Compound & Symmetry & Case & Method & Hole mass (harmonic mean over directions) [m_e] \\
\hline
Ta2O5 & C2/m & -2.25% biaxial strain in the (010) plane & MN15-L & 1.252 \\